At the r2SCAN level, Sc8GeSe4S3 (R-3m, rhombohedral) shows a plasma frequency of 3.59 eV, a root-mean-square Fermi velocity of 4.45 ×10⁵ m/s, a ρ_0 × λ of 18.5 ×10⁻¹⁶ Ω m², a minimum plasma frequency of 2.82 eV, a maximum plasma frequency of 3.91 eV and a ρλ product along the best axis of 15.7 ×10⁻¹⁶ Ω m².
At the r2SCAN level, ZnMg2Sr2 (C2/c, monoclinic) shows a plasma frequency of 3.16 eV, a root-mean-square Fermi velocity of 4.06 ×10⁵ m/s, a ρ_0 × λ of 21.6 ×10⁻¹⁶ Ω m², a minimum plasma frequency of 2.16 eV, a maximum plasma frequency of 4.10 eV and a ρλ product along the best axis of 13.8 ×10⁻¹⁶ Ω m².
At the r2SCAN level, NiYLa (P2_1/m, monoclinic) shows a plasma frequency of 2.62 eV, a root-mean-square Fermi velocity of 2.91 ×10⁵ m/s, a ρ_0 × λ of 22.6 ×10⁻¹⁶ Ω m², a minimum plasma frequency of 2.19 eV, a maximum plasma frequency of 2.99 eV and a ρλ product along the best axis of 19.4 ×10⁻¹⁶ Ω m².
According to r2SCAN, Hf2MoCo (P4/mmm) has a plasma frequency of 4.60 eV, a root-mean-square Fermi velocity of 4.34 ×10⁵ m/s, a ρ_0 × λ of 10.7 ×10⁻¹⁶ Ω m², a minimum plasma frequency of 3.09 eV, a maximum plasma frequency of 5.20 eV and a ρλ product along the best axis of 8.41 ×10⁻¹⁶ Ω m².
According to r2SCAN, ZrAuGe (Pnma) has a plasma frequency of 2.95 eV, a root-mean-square Fermi velocity of 3.89 ×10⁵ m/s, a ρ_0 × λ of 22.7 ×10⁻¹⁶ Ω m², a minimum plasma frequency of 2.55 eV, a maximum plasma frequency of 3.46 eV and a ρλ product along the best axis of 16.4 ×10⁻¹⁶ Ω m².
According to r2SCAN, ZnCuV (Cmme, orthorhombic) has a plasma frequency of 5.82 eV, a root-mean-square Fermi velocity of 5.36 ×10⁵ m/s, a ρ_0 × λ of 8.82 ×10⁻¹⁶ Ω m², a minimum plasma frequency of 4.34 eV, a maximum plasma frequency of 6.62 eV and a ρλ product along the best axis of 6.80 ×10⁻¹⁶ Ω m².
At the r2SCAN level, PtPd2Ir (P4mm, tetragonal) shows a plasma frequency of 5.85 eV, a root-mean-square Fermi velocity of 3.65 ×10⁵ m/s, a ρ_0 × λ of 6.17 ×10⁻¹⁶ Ω m², a minimum plasma frequency of 5.36 eV, a maximum plasma frequency of 6.07 eV and a ρλ product along the best axis of 5.72 ×10⁻¹⁶ Ω m².
At the r2SCAN level, C15 Ni2La shows a plasma frequency of 3.67 eV, a root-mean-square Fermi velocity of 4.22 ×10⁵ m/s and a ρ_0 × λ of 15.8 ×10⁻¹⁶ Ω m².
At the r2SCAN level, RhCoSc2 (Fm-3m, cubic) shows a plasma frequency of 3.98 eV, a root-mean-square Fermi velocity of 6.05 ×10⁵ m/s and a ρ_0 × λ of 19.4 ×10⁻¹⁶ Ω m².
According to r2SCAN, Ti3Mn (P4/mmm) has a plasma frequency of 3.48 eV, a root-mean-square Fermi velocity of 2.91 ×10⁵ m/s, a ρ_0 × λ of 12.2 ×10⁻¹⁶ Ω m², a minimum plasma frequency of 2.56 eV, a maximum plasma frequency of 3.86 eV and a ρλ product along the best axis of 10.0 ×10⁻¹⁶ Ω m².
At the r2SCAN level, GaAu11Ba (C2/m, monoclinic) shows a plasma frequency of 4.46 eV, a root-mean-square Fermi velocity of 7.74 ×10⁵ m/s, a ρ_0 × λ of 20.1 ×10⁻¹⁶ Ω m², a minimum plasma frequency of 4.03 eV, a maximum plasma frequency of 5.04 eV and a ρλ product along the best axis of 16.0 ×10⁻¹⁶ Ω m².
At the r2SCAN level, Ga8PtMg2 (P4/mmm, tetragonal) shows a plasma frequency of 6.96 eV, a root-mean-square Fermi velocity of 9.86 ×10⁵ m/s, a ρ_0 × λ of 10.6 ×10⁻¹⁶ Ω m², a minimum plasma frequency of 6.49 eV, a maximum plasma frequency of 7.19 eV and a ρλ product along the best axis of 10.2 ×10⁻¹⁶ Ω m².
At the r2SCAN level, Pd3NiTi3As4 (Pm, monoclinic) shows a plasma frequency of 1.08 eV, a root-mean-square Fermi velocity of 2.12 ×10⁵ m/s, a ρ_0 × λ of 93.9 ×10⁻¹⁶ Ω m², a minimum plasma frequency of 0.89 eV, a maximum plasma frequency of 1.24 eV and a ρλ product along the best axis of 77.0 ×10⁻¹⁶ Ω m².
According to r2SCAN, Ni2Hf3Sc (Pmc2_1, orthorhombic) has a plasma frequency of 2.39 eV, a root-mean-square Fermi velocity of 2.85 ×10⁵ m/s, a ρ_0 × λ of 26.7 ×10⁻¹⁶ Ω m², a minimum plasma frequency of 1.47 eV, a maximum plasma frequency of 3.43 eV and a ρλ product along the best axis of 14.1 ×10⁻¹⁶ Ω m².
According to r2SCAN, DyIr2B2 (Fddd) has a plasma frequency of 4.23 eV, a root-mean-square Fermi velocity of 5.03 ×10⁵ m/s, a ρ_0 × λ of 15.1 ×10⁻¹⁶ Ω m², a minimum plasma frequency of 3.50 eV, a maximum plasma frequency of 5.19 eV and a ρλ product along the best axis of 9.93 ×10⁻¹⁶ Ω m².
According to r2SCAN, ScTiCoRu (F-43m) has a plasma frequency of 3.74 eV, a root-mean-square Fermi velocity of 4.85 ×10⁵ m/s and a ρ_0 × λ of 18.2 ×10⁻¹⁶ Ω m².
According to r2SCAN, In3Ir2Zr2Y (Amm2, orthorhombic) has a plasma frequency of 3.50 eV, a root-mean-square Fermi velocity of 4.09 ×10⁵ m/s, a ρ_0 × λ of 18.0 ×10⁻¹⁶ Ω m², a minimum plasma frequency of 2.64 eV, a maximum plasma frequency of 4.47 eV and a ρλ product along the best axis of 12.4 ×10⁻¹⁶ Ω m².
At the r2SCAN level, Cu6MgGe2 (P4/mmm, tetragonal) shows a plasma frequency of 6.56 eV, a root-mean-square Fermi velocity of 8.78 ×10⁵ m/s, a ρ_0 × λ of 10.5 ×10⁻¹⁶ Ω m², a minimum plasma frequency of 6.04 eV, a maximum plasma frequency of 6.81 eV and a ρλ product along the best axis of 9.81 ×10⁻¹⁶ Ω m².
According to r2SCAN, Sc3InO2 (Pmmn) has a plasma frequency of 1.70 eV, a root-mean-square Fermi velocity of 2.44 ×10⁵ m/s, a ρ_0 × λ of 48.9 ×10⁻¹⁶ Ω m², a minimum plasma frequency of 1.06 eV, a maximum plasma frequency of 2.40 eV and a ρλ product along the best axis of 31.6 ×10⁻¹⁶ Ω m².
At the r2SCAN level, Ga6In2Mg (P6/mmm, hexagonal) shows a plasma frequency of 8.34 eV, a root-mean-square Fermi velocity of 11.0 ×10⁵ m/s, a ρ_0 × λ of 8.42 ×10⁻¹⁶ Ω m², a minimum plasma frequency of 8.13 eV, a maximum plasma frequency of 8.74 eV and a ρλ product along the best axis of 7.77 ×10⁻¹⁶ Ω m².
At the r2SCAN level, NiZrSc (Pnma, orthorhombic) shows a plasma frequency of 2.54 eV, a root-mean-square Fermi velocity of 2.55 ×10⁵ m/s, a ρ_0 × λ of 22.5 ×10⁻¹⁶ Ω m², a minimum plasma frequency of 2.24 eV, a maximum plasma frequency of 2.93 eV and a ρλ product along the best axis of 16.3 ×10⁻¹⁶ Ω m².
At the r2SCAN level, Al8Cu4Np (I4/mmm, tetragonal) shows a plasma frequency of 3.17 eV, a root-mean-square Fermi velocity of 5.05 ×10⁵ m/s, a ρ_0 × λ of 26.5 ×10⁻¹⁶ Ω m², a minimum plasma frequency of 3.12 eV, a maximum plasma frequency of 3.19 eV and a ρλ product along the best axis of 26.1 ×10⁻¹⁶ Ω m².
According to r2SCAN, Zn2AuAg4 (Pbam, orthorhombic) has a plasma frequency of 6.86 eV, a root-mean-square Fermi velocity of 10.2 ×10⁵ m/s, a ρ_0 × λ of 11.3 ×10⁻¹⁶ Ω m², a minimum plasma frequency of 6.16 eV, a maximum plasma frequency of 7.33 eV and a ρλ product along the best axis of 10.4 ×10⁻¹⁶ Ω m².
According to r2SCAN, AlAg2Sr6 (Fmmm, orthorhombic) has a plasma frequency of 2.49 eV, a root-mean-square Fermi velocity of 3.71 ×10⁵ m/s, a ρ_0 × λ of 32.7 ×10⁻¹⁶ Ω m², a minimum plasma frequency of 1.90 eV, a maximum plasma frequency of 3.35 eV and a ρλ product along the best axis of 20.1 ×10⁻¹⁶ Ω m².